First-principles data

DFT (r2SCAN) predicts that barium hexafluoroplatinate (R3̄m, No. 166) has a modulus of rigidity (G) of 24.9 GPa, a Young modulus of 65.2 GPa, a Poisson ratio (ν) of 0.31, a volumetric mass density of 6.31 g/cm3, an inverse volume compressibility of 57.1 GPa and a universal anisotropy of 0.39.

r2SCAN+rVV10 shifted to the HSE06 gap predicts that Na₄Ge₂Te₅ (P1̄, No. 2) has a calculated absorption threshold measured from the band-gap energy of 0.24 eV, an optical absorption edge at 10 μm⁻¹ (direct transitions only) of 2.21 eV, a direct contribution to the absorption coefficient at 589 nm of 6.5 per μm and an ideal solar cell efficiency for a 0.5 μm thick absorber with direct absorption only of 21.4 %.

hybrid DFT (HSE06) gives MoFe₃Si₂ (P4/mmm, No. 123) (-0.8% uniaxial strain along [001]) a lowest Γ-point phonon frequency excluding acoustic modes (imaginary reported as negative) of 142.1 1/cm.

vdW-DF predicts that a neutral Zn antisite on the Mg site (site 1 of 2) in Mg₄LaZn₈ (C2/m, No. 12) (26-atom cell) has a density of states N(E) averaged over approximately EF ± 0.4 eV of 0.301 states/eV per atom.

B3LYP gives cesium tin iodide (Pnma, No. 62) (remark: it relaxed far from the starting structure) an enthalpy of formation of -1.1 eV/atom.

BEEF-vdW predicts that Ni₂In₃ (P3̄m1, No. 164) has a lowest Γ-point phonon frequency excluding acoustic modes (imaginary reported as negative) of 100.6 1/cm.

r2SCAN+SOC gives Cu₂MgRh₄S₈ (R3̄m, No. 166) (remark: The undoped crystal's own electrons and holes change the coefficient by 10 μV/K or more up to 10¹⁸ per cm³ at 300 K, up to 10²⁰ at 600 K and up to 10²¹ at 900 K, and the second set's often at heavier doping and lower temperature too. Those values, of which some even have their sign reversed, hang on the gap, and on giving electrons and holes the same relaxation time. r2SCAN usually makes a gap too narrow. HSE06 gives these bands a gap of 0.98 eV) an intrinsic S at T = 300 K (DOS scattering model) of -588 μV/K, an intrinsic S at T = 600 K (DOS scattering model) of -322 μV/K and an intrinsic S at T = 900 K (DOS scattering model) of -237 μV/K.

r2SCAN+rVV10 gives Os substituting for Fe in MnFeGe (Pmmn) (1 in 8) a density of states N(E) averaged over approximately EF ± 0.4 eV of 0.499 states/eV per atom, a spin polarisation of the electronic states near the Fermi level of -32.77 %, a net spin magnetic moment per cell of 43.82 Bohr magnetons and a maximum local spin moment of 3.543 Bohr magnetons.